Computed values

* hexagonal BN [P6₃/mmc], Caᵢ diffusion, hexagonal, q=+2: hybrid DFT (HSE06) energy barrier for migration within the (0 0 1) plane 0.45 eV
* monoclinic ZrO₂ [P2₁/c], Cᵢ diffusion, monoclinic, q=+4: hybrid DFT (HSE06) migration barrier E_m in the [0 0 1] direction 0.89 eV
* Cu2O, Li migration by the interstitial mechanism, cuprite, charge +1: RPA+ on HSE06's orbitals (remark: this method missed its lab check) activation energy for 3D migration 0.07 eV
* HfSiO₄, Heᵢ diffusion, zircon-type, q=0: RPA+ on HSE06's orbitals (remark: this method missed its lab check) activation energy for migration along [0 0 1] 0.06 eV
* SiC, vacancy-assisted diffusion of substitutional P on Si sites, 4H, q=+1: RPA+ on r2SCAN's orbitals (remark: The program warned of excitonic_instability at the lowest form or on the highest hop, so an electronic state may not be the lowest; At the highest saddle the closed shell isn't the lowest electronic state; If the spin changes on the way, to 2 unpaired electrons, the barrier in r2SCAN could be as low as 5.53 eV; If the spin changes on the way, to 2 unpaired electrons, the barrier in HSE06 could be as low as 6.24 eV; r2SCAN's gap at that k-point is only 0.26 eV in one structure, and the RPA is unsure at small gaps; this method missed its lab check) (0 0 1) in-plane migration barrier 6.42 eV
* Y2O3 [Ia-3], Ar migration by the interstitial mechanism, bixbyite, charge 0: DFT (r2SCAN) migration barrier for 3D diffusion 1.82 eV
* Si₂N₂O, Bᵢ diffusion, orthorhombic, q=+3: RPA+ on HSE06's orbitals (remark: this method missed its lab check) activation energy for migration along [0 0 1] 1.54 eV
* trigonal SiO₂ [P3₂21], Crᵢ diffusion, α-quartz, q=+2, unpaired electrons: 4: hybrid DFT (HSE06) migration barrier E_m in the [0 0 1] direction 0.44 eV